r2SCAN+rVV10 run on orthorhombic CsCuHfTe2S (Cmcm, No. 63) finished: unit cell volume (24 atoms) = 678.7 Å³
PET-OMat-S (machine-learned potential) run on orthorhombic SrAl2Se4 (Cccm, No. 66) finished: unit cell volume = 776.4 Å³, number of formula units Z = 4
CHGNet 0.3.0 (machine-learned potential) run on wurtzite ZnO finished: unit cell volume (Z = 2) = 49.60 Å³
r2SCAN meta-GGA run on tetragonal Th2SbO2 (I4/mmm, No. 139) finished: cell volume V = 207.2 Å³, number of atoms in the cell = 10, volume per atom = 20.72 Å³
r2SCAN meta-GGA run on FeWN2 (P63/mmc) finished: unit-cell volume (8 atoms) = 78.32 Å³
r2SCAN meta-GGA run on rhombohedral CdGe6Te7 (R3, No. 146) finished: cell volume (hexagonal axes, 42 atoms) = 1185 Å³, volume per atom = 28.21 Å³
r2SCAN meta-GGA run on hcp Cd (P63/mmc) finished: conventional cell volume (2 atoms) = 43.77 Å³
SOGGA run on CsSrH2F (P4/mmm) finished: volume of the unit cell = 108.6 Å³, number of formula units Z = 1, volume per atom = 21.71 Å³
r2SCAN meta-GGA run on rhombohedral IrRh2In4 (R-3m, No. 166) finished: unit cell volume (hexagonal axes, 21 atoms) = 385.6 Å³, volume per atom = 18.36 Å³
r2SCAN+rVV10 run on C14H12Br2S3 (P21212) finished: cell volume (62 atoms) = 763.8 Å³, volume per atom = 12.32 Å³
r2SCAN meta-GGA run on tetragonal HfCo2BSi (I4mm, No. 107) finished: unit cell volume (Z = 2) = 114.9 Å³
PET-OMAD-S (machine-learned potential) run on Mg2Si (Fm-3m) finished: volume of the unit cell = 252.7 Å³, number of atoms in the cell = 12, volume per atom = 21.06 Å³
LDA+SOC run on cubic FrAsN2 (Fd-3m, No. 227) finished: volume of the unit cell (32 atoms) = 532.2 Å³
DFT (PBEsol) run on orthorhombic SiGe (Pmma, No. 51) finished: conventional cell volume = 86.95 Å³, number of formula units Z = 2
WC run on rhombohedral Mg2GaBiO6 (R3, No. 146) finished: unit-cell volume (hexagonal axes) = 332.3 Å³, number of atoms in the cell = 30
r2SCAN meta-GGA run on Fe9BeAl17 (I4mm) finished: unit cell volume = 672.3 Å³, number of atoms in the cell = 54